## InAgBa$_{2}$O$_{4}$ in P4/mmm
r2SCAN results
unit cell volume (8 atoms): 148.8 Å³

## Ac$_{2}$SeTeH$_{2}$ in P$\bar{3}$m1
r2SCAN results
unit cell volume: 142.9 Å³
number of formula units Z: 1
volume per atom: 23.81 Å³

## MoTiS$_{2}$SeTe in Pm
r2SCAN+D3(BJ) results
unit cell volume (Z = 1): 125.7 Å³
volume per atom: 20.94 Å³

## SiSeF8 in P212121
r2SCAN+rVV10 results
unit cell volume (40 atoms): 530.4 Å³
volume per atom: 13.26 Å³

## TaMo$_{2}$S$_{6}$ in C2/m
rVV10 results
unit cell volume (18 atoms): 349.4 Å³
volume per atom: 19.41 Å³

## Zn$_{2}$MgS$_{3}$ in P$\bar{3}$m1
r2SCAN results
unit cell volume (12 atoms): 200.0 Å³
volume per atom: 16.66 Å³

## VCuCs$_{2}$Te$_{3}$S in P$\bar{1}$
r2SCAN results
unit cell volume (Z = 4): 1167 Å³

## Zn2GeP2Cl2 in C2
PBE results
unit cell volume: 343.1 Å³
number of formula units Z: 2
volume per atom: 24.51 Å³

## Sn$_{2}$Pb$_{3}$Se$_{5}$ in I4/mmm
r2SCAN results
unit cell volume: 572.6 Å³
number of formula units Z: 2
volume per atom: 28.63 Å³

## Ta3NbGe4 in Pmmm
PET-OMat-S (machine-learned potential) results
unit cell volume: 146.4 Å³
number of formula units Z: 1
volume per atom: 18.30 Å³

## TlKTe$_{2}$ in I$\bar{4}$
r2SCAN+rVV10 results
unit cell volume: 1095 Å³
number of formula units Z: 8

## low-temperature Sn$_{2}$Ni$_{3}$
r2SCAN results
unit cell volume: 297.0 Å³
number of atoms in the cell: 20
volume per atom: 14.85 Å³

## TiCo2Al in P4/mmm
SevenNet-l3i5 (machine-learned potential) results
unit cell volume: 49.85 Å³
number of formula units Z: 1

## 3R-NbSe$_{2}$
LDA results
unit cell volume (hexagonal axes, Z = 3): 183.3 Å³

## Zn8ScIn8Al7O32 in Fmm2
r2SCANh results
unit cell volume: 2592 Å³
number of formula units Z: 4

## CuNi2PtO5 in P-1
r2SCAN+U results
unit cell volume: 190.4 Å³
number of formula units Z: 2

## Zn$_{3}$Ni$_{2}$Nb$_{2}$ in C2/m
r2SCAN results
unit cell volume: 196.0 Å³
number of formula units Z: 2

## PtNi in P$\bar{6}$m2
r2SCAN results
unit cell volume (Z = 1): 26.69 Å³
volume per atom: 13.34 Å³

## Cu$_{2}$Pt$_{3}$Ba in P6/mmm
PBEsol results
unit cell volume: 105.5 Å³
number of atoms in the cell: 6

## Bi$_{2}$MnTe$_{4}$ in R$\bar{3}$m
PBE+D3(BJ) results
remark: not the ground state
unit cell volume (hexagonal axes, 21 atoms): 641.2 Å³

## PbBa$_{3}$Br$_{8}$ in Pm$\bar{3}$m
r2SCAN+rVV10 results
unit cell volume: 434.6 Å³
number of atoms in the cell: 12
volume per atom: 36.22 Å³

## ordered Sc$_{0.5}$In$_{0.5}$N in R$\bar{3}$m
TPSS results
unit cell volume (hexagonal axes): 146.1 Å³
number of atoms in the cell: 12

## SrCa2PbSe4 in P2/m
PBEsol results
unit cell volume: 218.2 Å³
number of atoms in the cell: 8
volume per atom: 27.28 Å³

## CaPt5Si12 in C2/m
r2SCAN results
unit cell volume: 1205 Å³
number of formula units Z: 4